First-principles data

According to r2SCAN, Ac2S3 [R-3c] has a unit-cell volume (hexagonal axes) of 985.8 Å³ and a number of formula units Z of 6.